Simulation summary

crystal; symmetry; functional; remark; result
C14H20Cl2N2Na2O7S2; #5; r²SCAN+rVV10 and r²SCAN; signs depend on the cell's orientation; "e34 component of the piezoelectric stress tensor -0.05 C/m2; e36 component of the piezoelectric stress tensor 0.01 C/m2"
CdC7H2O6·3H2O; P1; DFT (r2SCAN); signs depend on the cell's orientation; "e31 component of the piezoelectric stress tensor 0.42 C/m2; e32 component of the piezoelectric stress tensor 0.22 C/m2; e33 component of the piezoelectric stress tensor -0.10 C/m2; e34 component of the piezoelectric stress tensor 0.09 C/m2; e35 component of the piezoelectric stress tensor -0.10 C/m2; e36 component of the piezoelectric stress tensor -0.21 C/m2"